Simulation summary

[r2SCAN] Ga3CoSc3 (space group C2/m, #12): enthalpy of formation = -0.58 eV atom⁻¹
[r2SCAN] ZnFe5Mn2 (space group I4/mmm, #139) (remark: doubtful: it relaxed to a cell whose proportions differ from the given one's by over 8%): enthalpy of formation = 0.09 eV atom⁻¹
[r2SCAN] MoCuKS4 (space group I-4, #82): enthalpy of formation = -0.84 eV atom⁻¹
[r2SCAN] Y4AsP2Se (space group P2/m, #10): enthalpy of formation = -1.99 eV atom⁻¹
[r2SCAN] Sr2HoNbO6 (space group P21/c): enthalpy of formation = -3.41 eV atom⁻¹
[r2SCAN] Mg3GeZn3O7 (space group R3m, #160): enthalpy of formation = -2.01 eV atom⁻¹
[r2SCAN] ZnCuNiZr (space group F-43m, #216): enthalpy of formation = -0.29 eV atom⁻¹
[r2SCAN] Y2Sc2CSb2 (space group I4/mmm): enthalpy of formation = -1.13 eV atom⁻¹
[r2SCAN] CaRu2GaC (space group Cmcm): enthalpy of formation = -0.28 eV atom⁻¹
[PBEsol] Ag4Au5Sb (space group P3m1, #156): enthalpy of formation = 0.13 eV atom⁻¹
[r2SCAN] Sc6MgMn2 (space group Immm): enthalpy of formation = 0.02 eV atom⁻¹
[r2SCAN] InAg (space group Pnma, #62): enthalpy of formation = -0.02 eV atom⁻¹
[rSCAN] L11 PtCu (space group R-3m) (remark: doubtful: it includes the strain energy of another functional's geometry): enthalpy of formation = -0.18 eV atom⁻¹
[RPA@r2SCAN] KNaCdS2 (space group I-4m2): enthalpy of formation = -1.14 eV atom⁻¹
[r2SCAN+rVV10] AcSAt (space group R-3m, #166): enthalpy of formation = -2.13 eV atom⁻¹
[HSE06] Hf2BSe MAX phase (remark: doubtful: it includes the strain energy of another functional's geometry): enthalpy of formation = -1.18 eV atom⁻¹